Simulation summary

## NbSiO$_4$ (space group Cmmm)
MACE-MPA-0 (machine-learned potential) results
unit cell volume: 121.2 Å³
number of formula units Z: 2
volume per atom: 10.10 Å³

## scheelite-type WBaO$_4$
PET-OMAD-S (machine-learned potential) results
unit cell volume: 396.9 Å³
number of atoms in the cell: 24

## AgNa$_4$Br$_5$ (space group Immm)
r2SCAN+rVV10 results
unit cell volume (Z = 2): 503.2 Å³

## PdPtSi$_2$ (space group Pmn2$_1$)
DFT-PBE results
unit cell volume: 121.8 Å³
number of formula units Z: 2

## PmRb$_3$Sb$_2$Te$_6$ (space group C2/m)
r2SCAN+rVV10 results
unit cell volume (Z = 2): 899.5 Å³
volume per atom: 37.48 Å³

## RhPt$_2$ (space group I4/mmm)
r2SCAN+rVV10 results
unit cell volume (Z = 2): 88.24 Å³

## Cs$_3$BrI$_2$ (space group P4/mmm)
MACE-MPA-0 (machine-learned potential) results
unit cell volume: 287.7 Å³
number of atoms in the cell: 6

## PbCu$_8$ (space group I4/mmm)
GFN1-xTB (tight binding) results
unit cell volume (Z = 2): 273.7 Å³

## Mo$_5$WTiTa (space group P4$_2$/mmc)
DFT (r2SCAN) results
unit cell volume: 254.4 Å³
number of atoms in the cell: 16

## Ba4Mg4AsP3O2 (space group Amm2)
DFT-PBEsol results
unit cell volume (Z = 2): 618.9 Å³
volume per atom: 22.10 Å³

## NbTiLa$_2$Ge$_2$ (space group P$\bar{4}$m2)
DFT (r2SCAN) results
unit cell volume (6 atoms): 142.6 Å³

## TiMgO$_3$ (space group P4mm)
MACE-MPA-0 (machine-learned potential) results
unit cell volume: 65.62 Å³
number of atoms in the cell: 5

## WTaCN (space group Cm)
PET-MAD-S 1.6 (machine-learned potential) results
unit cell volume: 171.3 Å³
number of formula units Z: 4

## monoclinic Be₂HgZnS₄ (space group Cm)
DFT (r2SCAN) results
unit cell volume: 293.1 Å³
number of formula units Z: 2

## marcasite FeS$_2$
DFT-PBEsol results
unit cell volume: 78.07 Å³
number of atoms in the cell: 6
volume per atom: 13.01 Å³

## Nb$_5$TaAs$_2$P$_4$ (space group Imm2)
r2SCAN+SOC results
unit cell volume (Z = 2): 395.2 Å³
volume per atom: 16.46 Å³

## Rh$_2$TcTi$_3$ (space group P$\bar{3}$m1)
DFT (r2SCAN) results
unit cell volume: 87.84 Å³
number of formula units Z: 1

## Ti$_2$Ru (space group Fm$\bar{3}$m)
WC results
unit cell volume (12 atoms): 211.9 Å³

## PbVO3 (space group P4mm)
DFT (r2SCAN) results
unit cell volume: 68.35 Å³
number of atoms in the cell: 5

## B3 AlAs
PBEsol+D3(BJ) results
unit cell volume: 181.3 Å³
number of atoms in the cell: 8

## Cu$_4$KAsS$_4$ (space group P2$_1$)
hybrid DFT (HSE06) results
unit cell volume: 400.8 Å³
number of atoms in the cell: 20
volume per atom: 20.04 Å³

## Mg$_2$Cd$_2$SeS$_3$ (space group C2)
DFT (r2SCAN) results
unit cell volume: 396.8 Å³
number of atoms in the cell: 16
volume per atom: 24.80 Å³

## MoSb$_{14}$O$_{24}$ (space group P1)
hybrid DFT (HSE06) results
unit cell volume (39 atoms): 761.3 Å³

## Zn$_2$PN$_3$ (space group Cmc2$_1$)
DFT (r2SCAN) results
unit cell volume: 250.6 Å³
number of formula units Z: 4

## Ti2TaVC2 (space group Cm)
PET-OMat-S (machine-learned potential) results
unit cell volume (12 atoms): 154.7 Å³
volume per atom: 12.89 Å³

## Al$_5$Ru (space group P$\bar{3}$m1)
PET-OMat-S (machine-learned potential) results
unit cell volume (Z = 1): 94.63 Å³

## Li2Ca(SO4)2 (space group C2/c)
DFT (r2SCAN) results
unit cell volume (Z = 4): 616.7 Å³

## AgRb$_5$Te$_3$ (space group P$\bar{6}$2m)
MACE-MPA-0 (machine-learned potential) results
unit cell volume: 451.2 Å³
number of formula units Z: 1
volume per atom: 50.14 Å³

## Ga$_3$B$_3$N$_5$Sb (space group P3m1)
rev-vdW-DF2 results
unit cell volume (12 atoms): 128.1 Å³
volume per atom: 10.68 Å³

## Bi$_2$CaTe$_4$ (space group R$\bar{3}$m)
vdW-DF-cx results
unit cell volume (hexagonal axes): 702.7 Å³
number of formula units Z: 3
volume per atom: 33.46 Å³

## WSeS (space group P$\bar{3}$m1)
PBE+D3(BJ) results
unit cell volume (6 atoms): 111.7 Å³

## Al$_2$Pd$_2$Mg (space group P$\bar{3}$m1)
DFT (r2SCAN) results
unit cell volume (5 atoms): 83.35 Å³